crystal & symmetry & functional & result \\
\hline
Cu$_{3}$YPb$_{2}$Sr$_{2}$O$_{8}$ & No. 53 & hybrid DFT (HSE06) & magnitude of the largest Cu magnetic moment within atomic spheres 0.68 μ_B \\
Co5(TeO3)4Cl2 & C2/c & hybrid DFT (HSE06) & magnitude of the largest Co magnetic moment within atomic spheres 2.60 μ_B \\
RbMgFeF6 & Imma & hybrid DFT (HSE06) & magnitude of the largest Fe magnetic moment within atomic spheres 4.11 μ_B \\
V$_{2}$MnO$_{5}$ & No. 63 & hybrid DFT (HSE06) & magnitude of the largest Mn magnetic moment within atomic spheres 3.99 μ_B; magnitude of the largest V magnetic moment within atomic spheres 0.84 μ_B \\
Fe$_{2}$LiI$_{2}$Br$_{6}$ & No. 2 & hybrid DFT (HSE06) & magnitude of the largest Fe magnetic moment within atomic spheres 3.88 μ_B; magnitude of the largest I magnetic moment within atomic spheres 0.16 μ_B; magnitude of the largest Br magnetic moment within atomic spheres 0.14 μ_B \\
VAgRb$_{2}$Br$_{6}$ & No. 12 & hybrid DFT (HSE06) & magnitude of the largest V magnetic moment within atomic spheres 1.85 μ_B \\
CdHgNa$_{2}$F$_{8}$ & No. 2 & hybrid DFT (HSE06) & magnitude of the largest Hg magnetic moment within atomic spheres 0.34 μ_B; magnitude of the largest F magnetic moment within atomic spheres 0.20 μ_B; magnitude of the largest Cd magnetic moment within atomic spheres 0.19 μ_B \\
Ni$_{2}$GdO$_{4}$ & No. 15 & hybrid DFT (HSE06) & magnitude of the largest Gd magnetic moment within atomic spheres 6.88 μ_B; magnitude of the largest Ni magnetic moment within atomic spheres 1.66 μ_B \\